DFT results

Task: estimate the r²SCAN with spin–orbit coupling result for Sb2Te2Se in R3m (remark: The undoped crystal's own electrons and holes change the coefficient by 10 μV/K or more up to 10¹⁸ per cm³ at 300 K, up to 10¹⁹ at 600 K and up to 10²⁰ at 900 K, and the second set's often at heavier doping and lower temperature too. Those values hang on the gap, and on giving electrons and holes the same relaxation time. r2SCAN usually makes a gap too narrow. HSE06 gives these bands a gap of 0.28 eV).
Answer: ratio of a-axis electrical conductivity to relaxation time at 600 K without doping 0.89 ×10¹⁸ per Ω m s, ratio of a-axis electrical conductivity to relaxation time at 900 K without doping 3.4 ×10¹⁸ per Ω m s, undoped electrical conductivity over relaxation time along the c axis at 600 K 0.28 ×10¹⁸ per Ω m s and undoped electrical conductivity over relaxation time along the c axis at 900 K 1.3 ×10¹⁸ per Ω m s

Task: estimate the HSE06 with spin–orbit coupling result for tetragonal CsAuCl3 perovskite in I4/mmm.
Answer: relaxation-time-normalized electrical conductivity of the undoped crystal at 600 K 0.0023 ×10¹⁸ per Ω m s and relaxation-time-normalized electrical conductivity of the undoped crystal at 900 K 0.075 ×10¹⁸ per Ω m s